Simulation summary

r2SCAN and r2SCAN+rVV10 run on AsBi₃S₆ (space group #36) finished: largest component of the Pockels tensor = 21.4 pm/V, maximum electro-optic figure of merit n³r = 926 pm/V, maximum electro-optic figure of merit n³r/ε (ε along the field) = 20.4 pm/V
r2SCAN+rVV10 run on C₁₆H₈O₈Th (space group #15) finished: principal component of the electric field gradient at the thorium site = 21.4 ×10²¹ V/m², asymmetry parameter η of the Th EFG tensor = 0.10, size of the Th NMR quadrupolar coupling CQ = 1606 MHz, highest-frequency Th NQR line = 481 MHz
r2SCAN meta-GGA run on TiTaMn4 (space group F-43m) finished: principal component of the electric field gradient at the titanium site = 1.02 ×10²¹ V/m², asymmetry parameter η of the Ti EFG tensor = 0.00, size of the Ti NMR quadrupolar coupling CQ = 6.08 MHz, highest-frequency Ti NQR line = 1.30 MHz, principal component of the electric field gradient at the tantalum site = -1.04 ×10²¹ V/m², asymmetry parameter η of the Ta EFG tensor = 0.00
r2SCAN+rVV10 run on KLiSe₃Ti (space group #15) finished: principal component of the electric field gradient at the potassium site = 0.87 ×10²¹ V/m², asymmetry parameter η of the K EFG tensor = 0.90, size of the K NMR quadrupolar coupling CQ = 1.26 MHz, highest-frequency K NQR line = 0.711 MHz, principal component of the electric field gradient at the lithium site = 0.046 ×10²¹ V/m², asymmetry parameter η of the Li EFG tensor = 0.19
r2SCAN meta-GGA run on CrNi₁₂Zn₃ (space group #123) finished: Cr local moment = -2.33 Bohr magnetons
HSE06 hybrid DFT run on chalcopyrite CuGaSe₂, (102) facet, top layer CuGaSe₂, then CuGaSe₂, from the bulk band edges finished: surface ionisation energy = 5.59 eV
r2SCAN meta-GGA run on WCrB2 (space group Amm2) finished: Cr spin moment magnitude (with SOC) = 1.51 Bohr magnetons
r2SCAN meta-GGA run on LaPd₄Te₂ (space group #136) finished: density ρ = 9.59 g/cm^3, E_hull (compound itself excluded from the hull) = -22 meV per atom, crystal binding energy relative to isolated atoms = 4.36 eV atom⁻¹, density of states at the Fermi level = 0.55 per eV per atom
r2SCAN+U run on MoNb₂O₆ (space group #13) finished: dω_max/dP = 3.6 cm-1/GPa, Grüneisen parameter of the highest-frequency mode = 0.88, minimum mode Grüneisen parameter for frequencies at or above 50 cm-1 = -0.13, bulk modulus = 178 GPa
HSE06 hybrid DFT run on SeSi₂TeZr₂ (space group #99) finished: elastic constant C33 = 45.62 GPa, elastic constant C44 = 56.05 GPa, Poisson's ratio (Hill) = 0.161, vL (polycrystal) = 4.776 km s⁻¹, transverse sound velocity vt of the polycrystalline aggregate = 3.036 km s⁻¹, Debye temperature ΘD from the average sound velocity = 364.3 K
r2SCAN+DMFT at 600 K with a fixed double counting run on Fe2Ga (space group Pnma) finished: magnetic-ion contribution to the states at the poorer edge of the DMFT gap (0 if there is no gap or a wide band sets it) = 0.00 %, mean persistent Fe moment (DMFT) = 1.67 Bohr magnetons
r2SCAN meta-GGA run on Er₂OS₂ (space group #14) finished: C11 = 161 GPa, C12 = 72.1 GPa, C13 = 60.2 GPa, C22 = 174 GPa, C23 = 87.7 GPa, C33 = 163 GPa
r2SCAN meta-GGA run on Sc2PdPt3Si4 (space group P-4m2) finished: formation energy from the elements = -0.99 eV atom⁻¹
r2SCAN meta-GGA run on CaGaSn (space group #194) finished: electron-phonon resistivity at 300 K = 45.0 μΩ·cm
r2SCAN meta-GGA run on AgCoLa₅ (space group #15) finished: formation energy from the elements = -0.03 eV atom⁻¹
r2SCAN+rVV10 run on C₁₂H₁₅Cl₃NO₅P (space group #4) finished: calculated smallest direct gap = 4.14 eV
DFT (PBEsol) run on ZrTaTiSi6 (space group P2) finished: formation energy from the elements = -0.62 eV atom⁻¹
HSE06+D3(BJ) run on S₅Se₃TaW₃ (space group #156), Va_W× center (site 1 of 3), 36-atom cell finished: D(E) averaged from about 0.4 eV below to about 0.4 eV above EF = 0.238 states/eV per atom
r2SCAN shifted to the HSE06 gap run on MgO₆SnTe (space group #150) finished: long-wavelength limit of the optical refractive index n∞ = 1.86, electronic part of the relative permittivity (εel) = 3.48, real refractive index (589 nm) = 1.89, Δn (long-wavelength limit) = 0.050, birefringence Δn at 589 nm = 0.051, Abbe value = 42
vdW-DF2 run on RbTlHg2Sb2 (space group P-3m1) finished: atomic volume = 39.7 Å3/atom
r2SCAN+U run on CrPaSiO6 (space group P-31c) finished: Bader partial charge averaged over Cr sites = 1.94 e, Bader partial charge averaged over Pa sites = 2.99 e, Bader partial charge averaged over Si sites = 3.31 e, Bader partial charge averaged over O sites = -1.37 e
r2SCAN+rVV10 with HSE06 band edges run on BaCl₆Pt (space group #15), K_Ba center (remark: further charges may be stable) finished: PL FWHM (300 K, electron capture, initial charge 0) = 0.47 eV
MACE-MPA-0 (machine-learned potential) run on Mo₂O₈PbSr (space group #82), -0.8% uniaxial strain along [001] finished: strain energy = 0.200 meV per atom, longitudinal stress in uniaxial tension (+) or compression (−) = -0.507 GPa
r2SCAN meta-GGA run on Co₃CrTa₂ (space group #166) finished: mean-field ordering temperature = 620 K, Weiss temperature = 599 K